BeLa2O6Si (Fm-3m)
functional: an optimally tuned hybrid (PBE-based, with a spin-orbit correction)
computed excess of the least direct gap over the band gap, by the optimally tuned hybrid: 0.00 eV